## H3PO4 [Cm], at 1 GPa
DFT (LDA) results
remark: doubtful: it relaxed to a cell whose proportions differ from the given one's by over 8%
electron band mass: 0.48 mₑ

## Ba3CaCo2O8 [#164]
r²SCAN+U results
electron band mass: 9.60 mₑ

## cesium tetrabromocuprate [#123]
r²SCAN+rVV10 results
electron band mass: 38.00 mₑ

## Na2InAcF8 [P2/m]
DFT (r2SCAN) results
electron band mass: 0.66 mₑ